FePuF6 (P-1) / r2SCAN+U / dNN(Fe–F) 1.92 Å / dNN(Pu–F) 2.27 Å
Sc2ZrAl2 (Cmcm) / r2SCAN / dNN(Sc–Al) 2.97 Å / dNN(Zr–Al) 2.98 Å / Sc–Sc nearest-neighbor distance 2.99 Å
TiMnGaC (P-3m1) / r2SCAN / dNN(Mn–C) 2.01 Å / dNN(Ti–C) 2.09 Å / dNN(Mn–Ga) 2.69 Å
Y5GaAl2 (I4/mcm) / r2SCAN / Al–Al nearest-neighbor distance 2.65 Å / dNN(Y–Al) 3.09 Å / dNN(Y–Ga) 3.22 Å
Sc4Pd2AuGa (R-3m) / r2SCAN / dNN(Sc–Pd) 2.78 Å / dNN(Sc–Au) 2.88 Å / dNN(Sc–Ga) 2.89 Å
AgSeCl4 (C2/c) / r2SCAN+rVV10 / dNN(Se–Cl) 2.28 Å / dNN(Ag–Cl) 2.65 Å
ZnMoO2 (R-3m) / r2SCAN+U / dNN(Zn–O) 2.00 Å / dNN(Mo–O) 2.13 Å
Cr2Ni9Rh (P4/mmm) / r2SCAN / dNN(Cr–Ni) 2.49 Å / Ni–Ni nearest-neighbor distance 2.51 Å / dNN(Ni–Rh) 2.51 Å
CaAg2O4 (Pbcm) / r2SCAN / dNN(Ag–O) 1.99 Å / dNN(Ca–O) 2.36 Å
Na3PdH4 (Pmn2_1) / r2SCAN / dNN(Pd–H) 1.66 Å / dNN(Na–H) 2.30 Å
CuInAl4S8 (R3m) / r2SCAN / dNN(Cu–S) 2.28 Å / dNN(Al–S) 2.30 Å / dNN(In–S) 2.53 Å
1T-Li2MnO2 / r2SCAN+U / dNN(Li–O) 1.94 Å / dNN(Mn–O) 2.25 Å
FrCuCl2 (Cmcm) / r2SCAN+rVV10 / dNN(Cu–Cl) 2.25 Å / dNN(Fr–Cl) 3.54 Å
Ni15O28 (P-1) / r2SCAN+U / dNN(Ni–O) 1.83 Å
Mg2Au2Bi (P4/mbm) / r2SCAN / dNN(Mg–Au) 2.84 Å / dNN(Au–Bi) 3.08 Å
TlNF (P2_1/c) / r2SCAN+rVV10 / N–N nearest-neighbor distance 1.09 Å / dNN(Tl–F) 2.42 Å
double perovskite La2CuIrO6 (P-1) / r2SCAN+U / dNN(Cu–O) 1.97 Å / dNN(Ir–O) 1.99 Å / dNN(La–O) 2.41 Å
alpha-ZnCl2 / r2SCAN+rVV10 / dNN(Zn–Cl) 2.27 Å
NbAuAl (I4mm) / r2SCAN / dNN(Au–Al) 2.68 Å / dNN(Nb–Al) 2.82 Å
CuReF6 (Cc) / r2SCAN / dNN(Re–F) 1.91 Å / dNN(Cu–F) 1.93 Å
ErPaMoO6 (P4_2nm) / r2SCAN / dNN(Mo–O) 2.03 Å / dNN(Pa–O) 2.16 Å / dNN(Er–O) 2.20 Å
W2BeB (Amm2) / r2SCAN / dNN(Be–B) 1.94 Å / dNN(W–B) 2.35 Å / dNN(W–Be) 2.36 Å
NdCu9Al2 (I4_1/amd) / r2SCAN / dNN(Cu–Al) 2.46 Å / dNN(Nd–Cu) 3.17 Å
La2RuRhB2N2 (P-4m2) / r2SCAN / dNN(B–N) 1.47 Å / dNN(Rh–B) 2.24 Å / dNN(Ru–B) 2.24 Å / dNN(La–N) 2.51 Å
MgHf2Mo (P4/mmm) / r2SCAN / dNN(Hf–Mo) 2.84 Å / dNN(Mg–Hf) 3.12 Å
Rb2CeCuCl8 (P-1) / r2SCAN+rVV10 / dNN(Cu–Cl) 2.21 Å / dNN(Ce–Cl) 2.59 Å / dNN(Rb–Cl) 3.20 Å
Sr4Ni3O9 (P321) / r2SCAN+U / dNN(Ni–O) 1.83 Å / dNN(Sr–O) 2.43 Å
NbPdCu (I4mm) / r2SCAN / dNN(Pd–Cu) 2.63 Å / dNN(Nb–Cu) 2.74 Å
Rb2BiNpTe4 (P2/m) / r2SCAN+rVV10 / dNN(Bi–Te) 3.17 Å / dNN(Np–Te) 3.17 Å / dNN(Rb–Te) 3.63 Å
K2SrCdBi2 (Pmc2_1) / r2SCAN+rVV10 / dNN(Cd–Bi) 3.01 Å / dNN(Sr–Bi) 3.40 Å / dNN(K–Bi) 3.42 Å
FrAu (Cmcm) / r2SCAN / Au–Au nearest-neighbor distance 2.92 Å / dNN(Fr–Au) 3.65 Å
CaRh3Sn6 (Cmcm) / r2SCAN / dNN(Rh–Sn) 2.53 Å / dNN(Ca–Sn) 3.35 Å